Formula & Symmetry & Case & Method & Result \\
\hline
tetragonal BeCdGe$_2$As$_4$ & I$\bar{4}$ & - & r²SCAN & theoretical band gap 0.6 eV \\
GaGeAsS & P3m1 & holes & HSE06 + SOC & Seebeck coefficient α for a doping density of 1e+18/cm³ at 600 K 534 μV/K; Seebeck coefficient α for a doping density of 1e+19/cm³ at 600 K 338 μV/K; Seebeck coefficient α for a doping density of 1e+20/cm³ at 600 K 155 μV/K; Seebeck coefficient α for a doping density of 1e+21/cm³ at 600 K 49 μV/K \\